BaUPO2 [Cmcm] by r2SCAN meta-GGA => mean Bader basin volume (Ba) 24.6 Å³, mean Bader basin volume (U) 18.4 Å³, mean Bader basin volume (P) 30.6 Å³, mean Bader basin volume (O) 15.2 Å³